First-principles data

With r2SCAN, we obtain for PdPt9Zn2 (P4/mmm) an E<sub>hull</sub> of 0.0 meV per atom, a cohesive energy E<sub>c</sub> of 5.12 eV per atom, a density of states at the Fermi level of 0.80 per eV per atom, a bare linear specific-heat coefficient γ<sub>b</sub> of 22.7 mJ/(mol K²), a mass density of 18.52 g cm⁻³ and a formation energy E<sub>f</sub> calculated with spin–orbit coupling (SOC) of -0.253 eV per atom. Calculations on ZnIr<sub>2</sub>Sc<sub>4</sub> (#166) with r2SCAN yield an E<sub>hull</sub> of 15 meV per atom, a cohesive energy E<sub>c</sub> of 5.35 eV per atom, a density of states at the Fermi level of 0.67 per eV per atom, a bare linear specific-heat coefficient γ<sub>b</sub> of 11.06 mJ/(mol K²), a mass density of 7.87 g cm⁻³ and a formation energy E<sub>f</sub> calculated with spin–orbit coupling (SOC) of -0.801 eV per atom.